Calculated properties

Formula; Symmetry; Functional; Remark; Result
monoclinic CdSn2O2Br2; C2/m; r²SCAN+rVV10; -; "ΔE_hull 62 meV atom⁻¹; cohesive energy per atom 3.64 eV atom⁻¹; ρ 5.73 g/cm³; ΔEf with SOC -1.215 eV atom⁻¹"
triclinic Ag2PHSe4; P1; DFT (r2SCAN); -; "ΔE_hull 18 meV atom⁻¹; cohesive energy per atom 2.81 eV atom⁻¹; ρ 5.12 g/cm³"
YbPu(PO4)2; C2; DFT (r2SCAN); -; "ΔE_hull 9 meV atom⁻¹; cohesive energy per atom 5.98 eV atom⁻¹; ρ 6.80 g/cm³; ΔEf with SOC -3.084 eV atom⁻¹"
monoclinic K2LiIn3I6; C2/m; r²SCAN+rVV10; -; "ΔE_hull 57 meV atom⁻¹; cohesive energy per atom 2.67 eV atom⁻¹; ρ 4.20 g/cm³; ΔEf with SOC -0.981 eV atom⁻¹"
monoclinic C18H14N2O4Zn; C2/c; r²SCAN+rVV10; -; "ΔE_hull 190 meV atom⁻¹; cohesive energy per atom 5.21 eV atom⁻¹; ρ 1.59 g/cm³"
tetragonal CuAuAl2Te4; I-4; r²SCAN+rVV10; -; "ΔE_hull 24 meV atom⁻¹; cohesive energy per atom 3.53 eV atom⁻¹; ρ 6.06 g/cm³; ΔEf with SOC -0.337 eV atom⁻¹"
C12H7N2O7Pr; Cc; r²SCAN+rVV10; 4f levels left out; "ΔE_hull 186 meV atom⁻¹; ρ 2.47 g/cm³"
monoclinic LiCeClF4; C2/m; DFT (r2SCAN); -; "ΔE_hull 6 meV atom⁻¹; cohesive energy per atom 4.93 eV atom⁻¹; ρ 3.57 g/cm³"
monoclinic Rb2Li2ThSe4; C2/m; r²SCAN+rVV10; -; "ΔE_hull 0.0 meV atom⁻¹; cohesive energy per atom 4.16 eV atom⁻¹; ρ 4.80 g/cm³; ΔEf with SOC -1.706 eV atom⁻¹"
monoclinic Ca3Th2PuP6; C2/m; r²SCAN+rVV10; -; "ΔE_hull 12 meV atom⁻¹; cohesive energy per atom 5.22 eV atom⁻¹; ρ 5.63 g/cm³; ΔEf with SOC -1.528 eV atom⁻¹"
monoclinic VO(PO4); P2_1/c; DFT (r2SCAN); -; "ΔE_hull 0.0 meV atom⁻¹; cohesive energy per atom 5.61 eV atom⁻¹; ρ 3.29 g/cm³"
monoclinic CsNb(PO4)2; C2/m; DFT (r2SCAN); -; "ΔE_hull 0.0 meV atom⁻¹; cohesive energy per atom 5.67 eV atom⁻¹; ρ 3.40 g/cm³"